At the r²SCAN+rVV10 level, Bi2PdCa in #129 shows a formation energy relative to the convex hull of 23 meV/atom, a cohesive energy (E_coh) of 3.55 eV/atom, a DOS(EF) of 0.43 per eV per atom, an unrenormalised electronic heat capacity coefficient of 4.04 mJ/(mol K²), a density of 9.11 g/cm³ and an E_form (SOC) of -0.593 eV/atom.
At the r2SCAN level, AgZr4Si4 in #12 shows a formation energy relative to the convex hull of 60 meV/atom, a cohesive energy (E_coh) of 5.73 eV/atom, a DOS(EF) of 0.37 per eV per atom, an unrenormalised electronic heat capacity coefficient of 7.83 mJ/(mol K²) and a density of 6.12 g/cm³.